Sb₃Sn [R-3m] | r²SCAN+rVV10 | unit cell volume (hexagonal axes): 717.8 Å³ | number of atoms in the cell: 24
Cs₂Dy₄O₇ [P-31m] | r²SCAN | unit cell volume: 237.8 Å³ | number of formula units Z: 1
GaSi₂V [P4/nmm] | r²SCAN | unit cell volume: 1116 Å³ | number of atoms in the cell: 80 | volume per atom: 13.95 Å³
Ba₂La₂O₂SSe₂ [C2/m] | HSE06 | unit cell volume: 489.0 Å³ | number of formula units Z: 2
Fe3Al [P63/mmc] | r²SCAN | unit cell volume (8 atoms): 98.00 Å³
FeSSe [Pmn2₁] | GGA-PBEsol | unit cell volume: 86.45 Å³ | number of formula units Z: 2
AlBaSi [P6₃/mmc] | r²SCAN | unit cell volume: 166.9 Å³ | number of atoms in the cell: 6
Ag27In4P [Pm-3m] | r²SCAN | unit cell volume: 568.3 Å³ | number of formula units Z: 1
α-IrNa₂O₃ | HSEsol | unit cell volume: 263.0 Å³ | number of atoms in the cell: 24 | volume per atom: 10.96 Å³
AsMnMo [P4₂/mmc] | PET-OMat-S (machine-learned potential) | unit cell volume (6 atoms): 91.82 Å³
Sr2FeTaO6 [P4/mmm] | GGA-PBEsol | unit cell volume (10 atoms): 123.2 Å³ | volume per atom: 12.32 Å³
FeSi-type OsSi [P213] | TM | unit cell volume: 105.8 Å³ | number of formula units Z: 4
CoTa3S6 [P6322] | r²SCAN | unit cell volume (Z = 2): 347.0 Å³
AgLi₃ [Cmmm] | GGA-PBEsol | unit cell volume: 130.4 Å³ | number of atoms in the cell: 8
1T-PtSe₂ [P-3m1] | r²SCAN+rVV10 (remark: doubtful: it relaxed to a cell whose proportions differ from the given one's by over 8%) | unit cell volume (3 atoms): 63.81 Å³ | volume per atom: 21.27 Å³
Pb₄S₃Se₂Sn [I4mm] | PET-OMat-S (machine-learned potential) | unit cell volume (Z = 2): 558.5 Å³
AsTaO4 [Pnna] | GGA-PBE | unit cell volume: 331.1 Å³ | number of atoms in the cell: 24
O₂TiW [P-6] | PET-OMat-S (machine-learned potential) | unit cell volume (12 atoms): 140.4 Å³
BiInS₂ [Cmcm] | r²SCAN | unit cell volume: 415.4 Å³ | number of formula units Z: 4
Pt₅Ta [P2/m] | GGA-PBEsol | unit cell volume: 91.79 Å³ | number of formula units Z: 1
BaCuO₇V₂ [Pnma] | r²SCAN+U | unit cell volume (Z = 4): 622.6 Å³
Al₅AsP₄ [R3m] | SevenNet-l3i5 (machine-learned potential) | unit cell volume (hexagonal axes): 638.3 Å³ | number of formula units Z: 3
N₅UZr₄ [I4/m] | r²SCAN | unit cell volume (20 atoms): 250.2 Å³ | volume per atom: 12.51 Å³
MgS₃Se₂Zn₄ [I-4m2] | r²SCAN | unit cell volume: 427.4 Å³ | number of formula units Z: 2